First-principles data

Calculations on Hg3PI3 [No. 6] with r²SCAN+rVV10 yield a NN Hg–P separation of 2.42 Å and a NN Hg–I separation of 2.72 Å.